L12 MnPt3 (Pm-3m), +1.6% biaxial strain in the (110) plane by r2SCAN+rVV10 => density of states within about 0.2 eV of the Fermi level 0.733 states/eV per atom, mean Fermi velocity 4.611 10⁵ m/s, spin polarisation near the Fermi level 19.40 %, largest spin moment on one atom 4.064 μB [measured: unstrained MnPt3 (Pm-3m): ordered moment = 3.6 μB (for Mn)]
Rb2W3O9(TeO3) (P31c), at T = 300 K by DFT (r2SCAN) => lattice thermal conductivity 1.2 W/(m K), isotopically pure lattice thermal conductivity 1.2 W/(m K), lattice thermal conductivity in 100 nm grains 1.1 W/(m K), lattice thermal diffusivity 0.59 mm²/s, isochoric heat capacity 2.02 MJ/(m³ K), heat capacity weighted anharmonic linewidth percent of frequency 3.0
BaIr2GaGe (I4mm) by DFT (r2SCAN) => bulk modulus 76 GPa
CsFeS2 (Immm) by r2SCAN+rVV10 and HSE06 => electronic permittivity 4.43, ionic permittivity 3.16, refractive index 2.10, birefringence 0.497, reflectance below the gap 0.127, electronic polarisability 14.4 Å³ per formula unit